Calculated properties

| formula | space group | case | functional | result |
|---|---|---|---|---|
| Ca3Au2Al9 | Immm | - | r2SCAN | avg. Bader vol. (Ca) 13.9 Å^3; avg. Bader vol. (Au) 33.1 Å^3; avg. Bader vol. (Al) 18.9 Å^3 |
| HfTaO3N | P2_1 | 300 K | r2SCAN | lattice thermal conductivity along the a axis 13 W/(m·K); κ_L,b 14 W/(m·K); LTC along the c-axis 12 W/(m·K) |
| SnSO4 (001) | P-1 | terminated by O over Sn, from the bulk band edges | r2SCAN+rVV10 | CBM depth below vacuum 2.05 eV |
| KHSeO3 | P-1 | at 300 K | r2SCAN | frequency at which the normalised accumulated lattice thermal conductivity reaches 50% 46 cm^-1 |
| ZrTiMo2S8 | P-6m2 | - | HSE06+D3(BJ) | computed band gap E_g 0.00 eV |
| LaPdGe2 | Immm | - | r2SCAN | ρλ figure of merit along the worst transport axis 37.1 ×10⁻¹⁶ Ω m² |
| La4Zr3O12 | P1 | Al on the Zr site (Al_Zr), 1a site at (0.72, 0.41, 0.88) | r2SCAN with HSE06 band edges | luminescence band width at room temperature for capture of an electron by the defect with charge 0 0.74 eV |
| Sr2B2S5 | P1 | - | r2SCAN and r2SCAN+rVV10 | maximum polar LO phonon wavenumber 972 cm^-1 |
| MnFe7 | I4/mmm | - | r2SCAN | highest phonon frequency ω_max 295 cm^-1; centroid of the phonon DOS 201 cm^-1; Debye temp. (from avg. phonon frequency) 386 K; largest phonon band gap 0 cm^-1; zero-point energy (ZPE) 37.4 meV/atom; c_v at 298 K 0.412 J g⁻¹ K⁻¹ |
| Zr3Ru2NbN6 | P3m1 | - | MACE-MPA-0 (machine-learned potential) | lowest optical phonon frequency at Γ (imaginary shown as negative) -25.87 cm^-1 |
| Ni8Rh2Zn | C2/m | - | r2SCAN | C46 3.0 GPa |
| MgSeO4 | Pmn21 | - | PET-OMat-S (machine-learned potential) | lowest optical phonon frequency at Γ (imaginary shown as negative) 111.9 cm^-1; Tr(κ_L)/3 at room temperature 3.460 W/(m·K); mean κ_lat of the monoisotopic crystal at room temperature 3.486 W/(m·K) |
| Ba3Hf2O5S2 | I4/mmm | - | r2SCAN | formation energy -3.23 eV/atom |
| Sr2LaZn2As4 | C2/m | - | r2SCAN+rVV10 | C46 3.7 GPa |
| V4Cr3Ni | Pmmm | - | r2SCAN | interband imaginary permittivity ε″ at 3 eV 29; interband imaginary permittivity ε″ at 5 eV 9.4 |
| Au2AgZn (11-20) | R-3m | 4.3 Å slab | HSE06 | workfunction 4.36 eV |